Simulation summary

Crystal	Symmetry	Method	Volume [Å³ per atom]
Ti2GeSi3	Pmmn	DFT (r2SCAN)	14.7
Rb2PtH6	Fm-3m	DFT (r2SCAN)	17.1